Q: What does r2SCAN+rVV10 give for SnCl4 [P21/c]?
A: The minimum tin–chlorine bond distance d_min is 2.30 Å.

Task: estimate the r2SCAN result for RbHSeO4 [P212121].
Answer: minimum hydrogen–oxygen bond distance d_min 1.02 Å, minimum selenium–oxygen bond distance d_min 1.62 Å and minimum rubidium–oxygen bond distance d_min 2.92 Å

Q: What does r2SCAN+rVV10 give for C19H13BF2N2O2 [Cc]?
A: The minimum carbon–hydrogen bond distance d_min is 1.08 Å, the minimum carbon–oxygen bond distance d_min is 1.30 Å, the minimum carbon–nitrogen bond distance d_min is 1.35 Å, the closest C–C contact distance is 1.38 Å and the minimum boron–fluorine bond distance d_min is 1.39 Å.

Task: estimate the r2SCAN+U result for rhombohedral CoZrF6.
Answer: minimum zirconium–fluorine bond distance d_min 2.02 Å and minimum cobalt–fluorine bond distance d_min 2.03 Å

Q: What does r2SCAN+rVV10 give for K5NaBr6 [C2/m]?
A: The minimum sodium–bromine bond distance d_min is 3.08 Å and the minimum potassium–bromine bond distance d_min is 3.22 Å.

Q: What does r2SCAN give for Na2Au3TlAs2 [R-3m]?
A: The minimum gold–arsenic bond distance d_min is 2.53 Å, the minimum sodium–arsenic bond distance d_min is 2.96 Å and the minimum thallium–arsenic bond distance d_min is 3.60 Å.

Task: estimate the r2SCAN result for ZrNb2As [Cmcm].
Answer: minimum niobium–arsenic bond distance d_min 2.62 Å and minimum zirconium–arsenic bond distance d_min 2.81 Å

Task: estimate the r2SCAN result for TiCrSi [P-62m].
Answer: minimum chromium–silicon bond distance d_min 2.36 Å and minimum titanium–silicon bond distance d_min 2.60 Å

Task: estimate the r2SCAN result for Mg3In3Sn [P63/m].
Answer: minimum magnesium–indium bond distance d_min 3.06 Å and minimum magnesium–tin bond distance d_min 3.17 Å

Task: estimate the r2SCAN result for Ca2NiAs2 [C2/m].
Answer: minimum nickel–arsenic bond distance d_min 2.27 Å and minimum calcium–arsenic bond distance d_min 3.02 Å

Task: estimate the r2SCAN result for BaAgGe2 [Cmcm].
Answer: closest Ge–Ge contact distance 2.51 Å, minimum silver–germanium bond distance d_min 2.64 Å and minimum barium–silver bond distance d_min 3.35 Å

Task: estimate the r2SCAN result for Y7Ru2Te2 [Imm2].
Answer: minimum yttrium–ruthenium bond distance d_min 2.83 Å and minimum yttrium–tellurium bond distance d_min 3.13 Å

Q: What does r2SCAN give for Ca3Ga2Ge3 [Cmcm]?
A: The closest Ge–Ge contact distance is 2.47 Å, the minimum gallium–germanium bond distance d_min is 2.54 Å, the minimum calcium–gallium bond distance d_min is 2.96 Å and the minimum calcium–germanium bond distance d_min is 3.03 Å.

Q: What does r2SCAN+rVV10 give for Tl2ThSnTe4 [P2/m]?
A: The minimum thorium–tellurium bond distance d_min is 3.11 Å, the minimum tin–tellurium bond distance d_min is 3.17 Å and the minimum thallium–tellurium bond distance d_min is 3.41 Å.

Task: estimate the r2SCAN+rVV10 result for Ba8PtN2 [C2/m].
Answer: minimum barium–nitrogen bond distance d_min 2.44 Å and minimum barium–platinum bond distance d_min 3.08 Å

Task: estimate the r2SCAN result for La5Sn2Sb [I4/mcm].
Answer: minimum lanthanum–tin bond distance d_min 3.27 Å and minimum lanthanum–antimony bond distance d_min 3.54 Å

Task: estimate the r2SCAN result for Cu10Hg3Zn2Sn5S20 [C2].
Answer: minimum copper–sulfur bond distance d_min 2.29 Å, minimum zinc–sulfur bond distance d_min 2.36 Å, minimum tin–sulfur bond distance d_min 2.44 Å and minimum mercury–sulfur bond distance d_min 2.56 Å

Task: estimate the r2SCAN+U+rVV10 result for MoHC2O3Cl6 [P-1].
Answer: minimum molybdenum–chlorine bond distance d_min 2.32 Å

Q: What does r2SCAN+U+rVV10 give for FeV16O41 [Pmm2]?
A: The minimum vanadium–oxygen bond distance d_min is 1.57 Å and the minimum iron–oxygen bond distance d_min is 1.73 Å.

Q: What does r2SCAN give for Rb2KCdH5 [I4/mcm]?
A: The minimum cadmium–hydrogen bond distance d_min is 1.82 Å, the minimum rubidium–hydrogen bond distance d_min is 2.85 Å and the minimum potassium–hydrogen bond distance d_min is 3.00 Å.

Task: estimate the r2SCAN result for SbBO4 [I41/amd].
Answer: minimum boron–oxygen bond distance d_min 1.48 Å and minimum antimony–oxygen bond distance d_min 2.06 Å

Task: estimate the r2SCAN+rVV10 result for Rb2B2S7 [C2/c].
Answer: minimum boron–sulfur bond distance d_min 1.90 Å and minimum rubidium–sulfur bond distance d_min 3.29 Å

Task: estimate the r2SCAN+rVV10 result for Rb2AgRhCl6 [Fm-3m].
Answer: minimum rhodium–chlorine bond distance d_min 2.36 Å, minimum silver–chlorine bond distance d_min 2.62 Å and minimum rubidium–chlorine bond distance d_min 3.53 Å

Q: What does r2SCAN+U give for KMn8O16 [P-1]?
A: The minimum manganese–oxygen bond distance d_min is 1.88 Å and the minimum potassium–oxygen bond distance d_min is 2.87 Å.

Task: estimate the r2SCAN+rVV10 result for NpSnBr6 [C2/m].
Answer: minimum neptunium–bromine bond distance d_min 2.75 Å and minimum tin–bromine bond distance d_min 2.93 Å

Q: What does r2SCAN+U give for Ba2La2CoTe2O12 [R-3]?
A: The minimum tellurium–oxygen bond distance d_min is 1.90 Å, the minimum cobalt–oxygen bond distance d_min is 2.11 Å, the minimum lanthanum–oxygen bond distance d_min is 2.51 Å and the minimum barium–oxygen bond distance d_min is 2.70 Å.

Task: estimate the r2SCAN result for MnCoPtAl [F-43m].
Answer: minimum cobalt–aluminum bond distance d_min 2.58 Å, minimum manganese–cobalt bond distance d_min 2.58 Å and minimum manganese–platinum bond distance d_min 2.58 Å

Q: What does r2SCAN give for LaAuAl6 [P4/mmm]?
A: The closest Al–Al contact distance is 2.52 Å, the minimum gold–aluminum bond distance d_min is 2.62 Å and the minimum lanthanum–aluminum bond distance d_min is 3.36 Å.

Q: What does r2SCAN+U give for BaSr2Y2Cu2PtO10 [Cm]?
A: The minimum copper–oxygen bond distance d_min is 1.92 Å, the minimum platinum–oxygen bond distance d_min is 1.99 Å, the minimum yttrium–oxygen bond distance d_min is 2.22 Å, the minimum strontium–oxygen bond distance d_min is 2.40 Å and the minimum barium–oxygen bond distance d_min is 2.47 Å.

Q: What does r2SCAN give for Zr4ZnAlN2 [P-6m2]?
A: The minimum zirconium–nitrogen bond distance d_min is 2.25 Å, the minimum zirconium–zinc bond distance d_min is 2.93 Å and the minimum zirconium–aluminum bond distance d_min is 2.98 Å.

Q: What does r2SCAN give for Zr2VPtN [P4/mmm]?
A: The minimum vanadium–nitrogen bond distance d_min is 1.98 Å, the minimum zirconium–nitrogen bond distance d_min is 2.22 Å and the minimum zirconium–platinum bond distance d_min is 2.97 Å.

Task: estimate the r2SCAN+U result for MnTi(SO4)3 [R3c].
Answer: minimum sulfur–oxygen bond distance d_min 1.45 Å, minimum titanium–oxygen bond distance d_min 1.94 Å and minimum manganese–oxygen bond distance d_min 2.14 Å